DFT results

At the r²SCAN+rVV10 level, rhombohedral Ra2SbCl (R-3m) shows an E_f of -1.81 eV per atom.
According to LDA, cubic RhIn2 (Fm-3m) (remark: doubtful: it includes the strain energy of another functional's geometry) has an E_f of -0.31 eV per atom.